DFT results

## Pb₂Sn₅O₁₄ (space group P4₂/mnm)
r²SCAN results
net magnetic moment μ: 0.00 μ_B/atom

## Pa2GeS (space group P4/mmm)
r²SCAN results
net magnetic moment μ: 0.00 μ_B/atom

## V3Cr3Mn2 (space group Pmmm)
r²SCAN results
net magnetic moment μ: 0.10 μ_B/atom

## Zn₂Cr₇Se₃S₆ (space group P3̄1m)
r2SCAN+U results
net magnetic moment μ: 1.56 μ_B/atom

## Li₄Pt₃Si (space group R32)
r²SCAN results
net magnetic moment μ: 0.00 μ_B/atom

## Pt₃Fe₃Cu₂ (space group Cmmm)
HSE12s results
net magnetic moment μ: 1.40 μ_B/atom

## MnSnF₆ (space group Fm3̄m)
PBEsol+U results
remark: not the ground state
net magnetic moment μ: 0.62 μ_B/atom

## Mn2Pd3Au6 (space group C2/m)
GGA-PBEsol results
net magnetic moment μ: 0.77 μ_B/atom

## Mo₂Si₂O₇ (space group P3̄1m)
r2SCAN+U results
net magnetic moment μ: 0.00 μ_B/atom

## BaPdPtSb₂ (space group P4/nmm)
r²SCAN results
net magnetic moment μ: 0.00 μ_B/atom

## TbMnO₃ (space group Pnma)
PBE+U results
remark: 4f moments left out
net magnetic moment μ: 0.80 μ_B/atom

## Hg2F5 (space group P-1)
r²SCAN results
net magnetic moment μ: 0.00 μ_B/atom

## Sc₆As₂S (space group C2/m)
r²SCAN results
net magnetic moment μ: 0.00 μ_B/atom

## Ba6NpO8 (space group Fm-3m)
r2SCAN+U results
net magnetic moment μ: 0.20 μ_B/atom

## C₁₆H₁₂Br₂CuN₂O₂ (space group P1̄)
r2SCAN+rVV10 results
net magnetic moment μ: 0.00 μ_B/atom

## BaNiC₂O₆ (space group R3̄m)
PBEsol+SOC results
remark: not the ground state
net magnetic moment μ: 0.20 μ_B/atom